hexagonal GaInPd2Mg4 [P-6m2, No. 187]
functional: r²SCAN
average Bader volume per Mg atom: 7.3 Å³
average Bader volume per Pd atom: 36.1 Å³
average Bader volume per In atom: 26.5 Å³
average Bader volume per Ga atom: 23.7 Å³

cubic PbNa2F4 [Fd-3m, No. 227]
functional: r²SCAN
average Bader volume per Na atom: 8.1 Å³
average Bader volume per Pb atom: 26.3 Å³
average Bader volume per F atom: 17.7 Å³

tetragonal Zn4Pt3RhSr2 [P-4m2, No. 115]
functional: r²SCAN
average Bader volume per Sr atom: 17.9 Å³
average Bader volume per Rh atom: 21.0 Å³
average Bader volume per Pt atom: 26.4 Å³
average Bader volume per Zn atom: 14.2 Å³

Cs2PaI5Cl [I4mm]
functional: r²SCAN+rVV10
average Bader volume per Cs atom: 42.1 Å³
average Bader volume per Pa atom: 21.5 Å³
average Bader volume per I atom: 51.5 Å³
average Bader volume per Cl atom: 38.3 Å³

orthorhombic SnCrAuS3 [Cmcm, No. 63]
functional: r²SCAN
average Bader volume per Au atom: 24.2 Å³
average Bader volume per Cr atom: 10.1 Å³
average Bader volume per Sn atom: 19.9 Å³
average Bader volume per S atom: 23.4 Å³

orthorhombic Al5AgLa2 [Cmcm, No. 63]
functional: r²SCAN
average Bader volume per La atom: 23.9 Å³
average Bader volume per Ag atom: 30.3 Å³
average Bader volume per Al atom: 20.2 Å³

Ca2Al2Ge3 [C2/m]
functional: r²SCAN
average Bader volume per Ca atom: 14.6 Å³
average Bader volume per Al atom: 9.9 Å³
average Bader volume per Ge atom: 36.6 Å³

monoclinic CrCuNaCl6 [C2, No. 5]
functional: r²SCAN+U
average Bader volume per Na atom: 9.7 Å³
average Bader volume per Cu atom: 10.5 Å³
average Bader volume per Cr atom: 9.1 Å³
average Bader volume per Cl atom: 28.9 Å³

triclinic CoCu2Sr2O7 [P1, No. 1]
functional: r²SCAN+U
average Bader volume per Sr atom: 15.4 Å³
average Bader volume per Cu atom: 9.3 Å³
average Bader volume per Co atom: 9.9 Å³
average Bader volume per O atom: 13.2 Å³

triclinic C10H9ClO2 [P-1, No. 2]
functional: r²SCAN+rVV10
average Bader volume per C atom: 9.9 Å³
average Bader volume per H atom: 5.6 Å³
average Bader volume per O atom: 16.3 Å³
average Bader volume per Cl atom: 31.3 Å³

cubic Al2Ti3O [P4132, No. 213]
functional: r²SCAN
average Bader volume per Ti atom: 11.7 Å³
average Bader volume per Al atom: 18.0 Å³
average Bader volume per O atom: 10.3 Å³

triclinic C9H6AuClN3PS3 [P-1, No. 2]
functional: r²SCAN+rVV10
average Bader volume per Au atom: 30.2 Å³
average Bader volume per C atom: 11.1 Å³
average Bader volume per P atom: 9.5 Å³
average Bader volume per N atom: 15.8 Å³
average Bader volume per H atom: 6.1 Å³
average Bader volume per S atom: 24.1 Å³

monoclinic WV3Se8 [Cm, No. 8]
functional: r²SCAN+rVV10
average Bader volume per V atom: 9.8 Å³
average Bader volume per W atom: 14.5 Å³
average Bader volume per Se atom: 25.3 Å³

monoclinic NaGeNbO5 [P21/c, No. 14]
functional: r²SCAN
average Bader volume per Na atom: 8.8 Å³
average Bader volume per Ge atom: 7.8 Å³
average Bader volume per Nb atom: 9.0 Å³
average Bader volume per O atom: 15.5 Å³

tetragonal In2Cs3I7 [I4/mmm, No. 139]
functional: r²SCAN+rVV10
average Bader volume per Cs atom: 42.8 Å³
average Bader volume per In atom: 21.1 Å³
average Bader volume per I atom: 52.7 Å³

orthorhombic NiMg2SrF8 [Cmmm, No. 65]
functional: r²SCAN+U
average Bader volume per Sr atom: 16.0 Å³
average Bader volume per Mg atom: 4.8 Å³
average Bader volume per Ni atom: 9.0 Å³
average Bader volume per F atom: 14.9 Å³

rhombohedral In3CoNa3O8 [R-3m, No. 166]
functional: r²SCAN+U
average Bader volume per Na atom: 8.1 Å³
average Bader volume per Co atom: 7.1 Å³
average Bader volume per In atom: 12.1 Å³
average Bader volume per O atom: 14.8 Å³

triclinic TiAlO3 [P1, No. 1]
functional: r²SCAN+U
average Bader volume per Al atom: 3.2 Å³
average Bader volume per Ti atom: 8.1 Å³
average Bader volume per O atom: 12.3 Å³

monoclinic K2PoCl6 [P21/c, No. 14]
functional: r²SCAN+rVV10
average Bader volume per K atom: 21.3 Å³
average Bader volume per Po atom: 18.3 Å³
average Bader volume per Cl atom: 33.7 Å³

rhombohedral InAuS2 [R-3m, No. 166]
functional: r²SCAN
average Bader volume per Au atom: 30.5 Å³
average Bader volume per In atom: 15.2 Å³
average Bader volume per S atom: 24.8 Å³

SrAu3Ge3 [P21/m]
functional: r²SCAN
average Bader volume per Sr atom: 18.1 Å³
average Bader volume per Au atom: 27.7 Å³
average Bader volume per Ge atom: 20.7 Å³

monoclinic Mg(HSeO3)2·4H2O [C2/c, No. 15]
functional: r²SCAN+rVV10
average Bader volume per Mg atom: 4.6 Å³
average Bader volume per H atom: 1.6 Å³
average Bader volume per Se atom: 17.5 Å³
average Bader volume per O atom: 17.3 Å³

tetragonal InZnHf2 [P4/mmm, No. 123]
functional: r²SCAN
average Bader volume per Hf atom: 17.6 Å³
average Bader volume per Zn atom: 18.8 Å³
average Bader volume per In atom: 24.1 Å³

orthorhombic Be4H7Cl [Pmn21, No. 31]
functional: r²SCAN
average Bader volume per Be atom: 2.0 Å³
average Bader volume per H atom: 11.3 Å³
average Bader volume per Cl atom: 29.6 Å³

triclinic NpI2Cl5 [P-1, No. 2]
functional: r²SCAN+rVV10
average Bader volume per Np atom: 18.4 Å³
average Bader volume per I atom: 39.8 Å³
average Bader volume per Cl atom: 32.2 Å³

monoclinic Sc5YSe6 [C2/m, No. 12]
functional: r²SCAN
average Bader volume per Y atom: 15.4 Å³
average Bader volume per Sc atom: 11.7 Å³
average Bader volume per Se atom: 29.6 Å³

Ca3Au4Sn2 [C2/m]
functional: r²SCAN
average Bader volume per Ca atom: 14.1 Å³
average Bader volume per Au atom: 29.5 Å³
average Bader volume per Sn atom: 26.2 Å³

tetragonal Al8Pt [I4/mmm, No. 139]
functional: r²SCAN
average Bader volume per Pt atom: 30.9 Å³
average Bader volume per Al atom: 13.6 Å³

Ba2Ga5Al3 [Ibam]
functional: r²SCAN
average Bader volume per Ba atom: 26.2 Å³
average Bader volume per Ga atom: 25.4 Å³
average Bader volume per Al atom: 15.8 Å³

rhombohedral Ga4Ni2CoSc [R-3m, No. 166]
functional: r²SCAN
average Bader volume per Sc atom: 12.1 Å³
average Bader volume per Co atom: 11.8 Å³
average Bader volume per Ni atom: 14.1 Å³
average Bader volume per Ga atom: 15.3 Å³

monoclinic DySmNBrCl2 [C2/m, No. 12]
functional: r²SCAN+rVV10
average Bader volume per Sm atom: 17.4 Å³
average Bader volume per Dy atom: 15.0 Å³
average Bader volume per N atom: 17.1 Å³
average Bader volume per Br atom: 36.7 Å³
average Bader volume per Cl atom: 27.2 Å³

orthorhombic BiSr2F [Cmce, No. 64]
functional: r²SCAN+rVV10
average Bader volume per Sr atom: 21.1 Å³
average Bader volume per Bi atom: 62.8 Å³
average Bader volume per F atom: 17.0 Å³